Calculated properties

crystal	space group	functional	result
wurtz-kesterite CZTS	-	r2SCAN+rVV10	unit cell volume 313.3 Å³; number of formula units Z 2
Mg2Al3MoS8	R-3m	r2SCAN meta-GGA	unit cell volume (hexagonal axes) 809.8 Å³; number of atoms in the cell 42; volume per atom 19.28 Å³
tetragonal Ba₃SiO₃	P4₂/mcm	r2SCAN meta-GGA	unit cell volume 616.0 Å³; number of formula units Z 4
tetragonal Sc₃InAlN₅	I4mm	DFT (PBEsol)	unit cell volume 219.9 Å³; number of formula units Z 2; volume per atom 10.99 Å³
tetragonal Cu₃BeO₄	P4₂/mmc	HSE06 hybrid DFT	unit cell volume 156.0 Å³; number of formula units Z 2
MoNi	P21/m	mBEEF	unit cell volume 50.77 Å³; number of atoms in the cell 4
CHO	P-1	r2SCAN+rVV10	unit cell volume 268.5 Å³; number of atoms in the cell 30
tetragonal Sc₂Ni₃RhSi₄	P4̄m2	r2SCAN meta-GGA	unit cell volume 139.7 Å³; number of formula units Z 1; volume per atom 13.97 Å³
cubic Cr₆PdPtN₂	Fm3̄m	r2SCAN+rVV10	unit cell volume 438.0 Å³; number of atoms in the cell 40; volume per atom 10.95 Å³
rhombohedral La₂MgNiO₆	R3̄	r2SCAN+U	unit cell volume (hexagonal axes) 342.0 Å³; number of atoms in the cell 30; volume per atom 11.40 Å³
trigonal K₂AgCoH₆	P3̄m1	r2SCAN+rVV10	unit cell volume (10 atoms) 134.5 Å³
MgYScPd2	I-4m2	DFT (PBEsol)	unit cell volume (10 atoms) 204.9 Å³
orthorhombic Pb₄GeSn₃	Amm2	r2SCAN meta-GGA	unit cell volume 590.3 Å³; number of formula units Z 2
thortveitite-type indium disilicate	-	SevenNet-l3i5 (machine-learned potential)	unit cell volume 273.1 Å³; number of atoms in the cell 22
monoclinic AgCu₃	C2/m	EAM (force field)	unit cell volume (8 atoms) 107.0 Å³
orthorhombic FrNiInF₆	Imma	r2SCAN+U	unit cell volume 616.3 Å³; number of atoms in the cell 36; volume per atom 17.12 Å³
triclinic Li₅MoAs₃	P1̄	r2SCAN meta-GGA	unit cell volume (18 atoms) 326.5 Å³; volume per atom 18.14 Å³
tetragonal V₂Ir₃Sn	P4/mmm	DFT (PBEsol)	unit cell volume (6 atoms) 87.49 Å³
B20 RuGe	-	PET-OMat-S (machine-learned potential)	unit cell volume 117.0 Å³; number of formula units Z 4; volume per atom 14.62 Å³
tetragonal In₂BiSb	P4̄m2	DFT-LDA	unit cell volume (4 atoms) 141.2 Å³; volume per atom 35.31 Å³
cubic Mg₃BeTe₄	P4̄3m	DFT (PBEsol)	unit cell volume (Z = 1) 241.8 Å³; volume per atom 30.22 Å³
L12 AgAu3	Pm-3m	PBE+SOC	unit cell volume 70.88 Å³; number of atoms in the cell 4
cubic CuSnBi	P4̄3m	r2SCAN meta-GGA	unit cell volume (Z = 4) 291.5 Å³; volume per atom 24.29 Å³
hexagonal Zr₆FeAl₂	P6̄2m	DFT (PBEsol)	unit cell volume 175.5 Å³; number of formula units Z 1
rhombohedral RbNaSnSbBr	R3m	HSE06+D3	unit cell volume (hexagonal axes, Z = 3) 480.0 Å³; volume per atom 32.00 Å³
HfO2	Pca21	PET-OMat-S (machine-learned potential)	unit cell volume 135.0 Å³; number of formula units Z 4
orthorhombic MgRh₄Al₃	Cmmm	r2SCAN meta-GGA	unit cell volume (Z = 2) 215.6 Å³; volume per atom 13.48 Å³
tetragonal Y₃Cu₂Al	P4/mmm	r2SCAN+D3(BJ)-ATM	unit cell volume (Z = 1) 128.5 Å³
ZnSiO3	R32	DFT (PBEsol)	unit cell volume (hexagonal axes) 267.4 Å³; number of atoms in the cell 30; volume per atom 8.913 Å³
tetragonal Ca₂AuGa	P4/mmm	r2SCAN meta-GGA	unit cell volume (Z = 1) 95.92 Å³
tetragonal CsMgTlF₄	I4mm	HSE06 hybrid DFT	unit cell volume 255.3 Å³; number of atoms in the cell 14
monoclinic Zr₂TiPd₄As₄	Pm	r2SCAN meta-GGA	unit cell volume (Z = 1) 195.5 Å³